Calculated properties

We ran r2SCAN+rVV10 on AsClK2Mn [P4/nmm] and found that its total magnetic moment is 0.00 μB per formula unit.
We ran revPBE on filled skutterudite CeFe4P12 [Im-3] and found that its total magnetic moment is 0.00 μB per formula unit.
We ran r2SCAN+rVV10 on O13Tc2W2 [P-1] and found that its total magnetic moment is 0.00 μB per formula unit.
We ran GGA-PBEsol on AlIr2Ta [I4/mmm] and found that its total magnetic moment is 0.00 μB per formula unit.